First-principles data

formula; space group; functional; reflectivity at 450 nm [%]; reflectivity at 550 nm [%]; reflectivity at 633 nm [%]; reflectivity at 650 nm [%]
Zr3Ni2PdAl3; P-62m, #189; r2SCAN; 58; 59; 59; 59
Ca3Pt2P3; Cmcm, #63; r2SCAN; 37; 37; 34; 35
Ni3Sn4; C2/m, #12; r2SCAN; 50; 54; 57; 57
rock-salt ScBi; -; r²SCAN+rVV10; 48; 47; 47; 47
SrLaSn; P6_3/mmc, #194; r2SCAN; 46; 50; 48; 47
Ca2RuRh3Si4; P-4m2; r2SCAN; 44; 49; 48; 48
W2Zn9Ga3; P-3m1, #164; r2SCAN; 46; 41; 39; 39
LaRuP2; P2_1/m, #11; r2SCAN; 39; 44; 48; 48
Sc4HfSb5; Immm, #71; r²SCAN+rVV10; 44; 44; 43; 43
Tm3Ru2Ge3; Cmcm, #63; r2SCAN; 43; 43; 45; 46
YMg4S5; I4/mmm; r2SCAN; 16; 11; 7; 7
CaZrIr; P4/nmm, #129; r2SCAN; 31; 38; 47; 50